Calculations on CsRb2Au3Sb2 (R-3m) with r²SCAN+rVV10 yield a C$_{V}$ at 50 K of 136.0 J/(mol K), a C$_{V}$ at 100 K of 176.0 J/(mol K), a C$_{V}$ at 200 K of 192.8 J/(mol K), a C$_{V}$ at 298 K of 196.0 J/(mol K), a C$_{V}$ at 600 K of 198.4 J/(mol K) and a C$_{V}$ at 1000 K of 199.2 J/(mol K).

Calculations on GeOSY$_{3}$ (P2$_{1}$/m) with r²SCAN yield an E$_{hull}$ of 87 meV per atom, a crystal binding energy relative to isolated atoms of 5.85 eV per atom, a DOS at the Fermi level of 0.28 per eV per atom, a Sommerfeld parameter γ from the bare DOS at E$_{F}$ of 3.96 mJ/(mol K²) and a mass density of 4.76 g/cm3.

With r²SCAN+U, we obtain for Ca$_{2}$INiO$_{6}$ (P2$_{1}$/c) an E$_{hull}$ of 116 meV per atom, a DOS at the Fermi level of 0.08 per eV per atom, a Sommerfeld parameter γ from the bare DOS at E$_{F}$ of 1.9 mJ/(mol K²), a mass density of 5.01 g/cm3 and a spin-orbit-corrected formation energy per atom of -1.804 eV per atom.

With PBEsol+DMFT, we obtain for CoAg (P3m1) an electronic specific heat coefficient of 23.90 mJ/(mol K²).

With PBEsol+DMFT, we obtain for BaNb5O8 (P4/m) an electronic specific heat coefficient of 5.11 mJ/(mol K²).

With r²SCAN, we obtain for Ag$_{3}$Au$_{2}$Mg$_{2}$ (C2/m) an E$_{hull}$ of 58 meV per atom, a crystal binding energy relative to isolated atoms of 2.99 eV per atom, a DOS at the Fermi level of 0.25 per eV per atom, a Sommerfeld parameter γ from the bare DOS at E$_{F}$ of 4.06 mJ/(mol K²), a mass density of 10.43 g/cm3 and a spin-orbit-corrected formation energy per atom of -0.294 eV per atom.

Calculations on CsPdPu$_{2}$S$_{4}$ (Cmcm) with r²SCAN yield an E$_{hull}$ of 29 meV per atom, a crystal binding energy relative to isolated atoms of 4.58 eV per atom, a DOS at the Fermi level of 0.55 per eV per atom, a Sommerfeld parameter γ from the bare DOS at E$_{F}$ of 10.32 mJ/(mol K²), a mass density of 6.95 g/cm3 and a spin-orbit-corrected formation energy per atom of -1.681 eV per atom.

With r²SCAN+U, we obtain for Na$_{2}$NiV$_{2}$O$_{4}$F$_{6}$·2H$_{2}$O (P2$_{1}$/c) a lattice vibrational entropy at 50 K of 25 J/(mol K), a lattice vibrational entropy at 100 K of 99 J/(mol K), a lattice vibrational entropy at 200 K of 258 J/(mol K), a lattice vibrational entropy at 298 K of 391 J/(mol K), a lattice vibrational entropy at 600 K of 676 J/(mol K) and a lattice vibrational entropy at 1000 K of 911 J/(mol K).